Calculated properties

| Formula | Symmetry | Method | Remark | Result |
|---|---|---|---|---|
| rhombohedral PbHfS3 | R-3, #148 | r2SCAN | - | volume of the conventional unit cell (hexagonal axes) 755.1 Å³; number of formula units Z 6; volume per atom 25.17 Å³ |
| orthorhombic FrK3Br4 | Cmmm, #65 | r2SCAN | - | conventional cell volume (Z = 2) 643.7 Å³ |
| rhombohedral Cs2Te4O9 | R3m, #160 | r2SCAN | - | cell volume (hexagonal axes, Z = 3) 892.8 Å³ |
| monoclinic V2MoRuN2 | C2, #5 | PBEsol | doubtful: it relaxed to a cell whose proportions differ from the given one's by over 8% | unit cell volume 130.2 Å³; number of formula units Z 2 |
| Heusler Au2MnAl | - | r2SCAN | - | cell volume V (Z = 4) 257.9 Å³ |
| monoclinic Pt2CoNi | P2/m, #10 | PBEsol | - | unit cell volume (4 atoms) 52.14 Å³ |
| orthorhombic Rh3Au | Cmmm, #65 | PET-OMAD-S (machine-learned potential) | - | cell volume V 114.2 Å³; number of formula units Z 2; volume per atom 14.27 Å³ |
| monoclinic Pt2Co2SiGe3 | Pm, #6 | MACE-MPA-0 (machine-learned potential) | - | unit cell volume 117.2 Å³; number of formula units Z 1 |
| trigonal Ga2AlPAs2 | P3m1, #156 | SevenNet-l3i5 (machine-learned potential) | - | volume of the unit cell 135.5 Å³; number of atoms in the cell 6 |
| trigonal Mo2B | P-31m, #162 | r2SCAN | - | cell volume V (9 atoms) 117.6 Å³ |
| orthorhombic ThCuAu2 | Pmmn, #59 | r2SCAN | - | unit cell volume (Z = 2) 165.7 Å³ |
| rhombohedral GeSb2Te4 | R3m, #160 | LDA | - | volume of the unit cell (hexagonal axes) 616.8 Å³; number of formula units Z 3 |
| trigonal CaMg2S3 | P-3m1, #164 | OFR2 | - | conventional cell volume 113.1 Å³; number of formula units Z 1 |
| orthorhombic GaAl2P3 | C222_1, #20 | PET-OMAD-S (machine-learned potential) | - | unit cell volume 488.4 Å³; number of atoms in the cell 24; volume per atom 20.35 Å³ |
| tetragonal Cs2CaMgAs2 | P-4m2, #115 | r2SCAN+rVV10 | - | unit cell volume 199.6 Å³; number of formula units Z 1 |
| BiTeO | I4/mmm | r2SCAN | - | unit-cell volume 285.5 Å³; number of atoms in the cell 12 |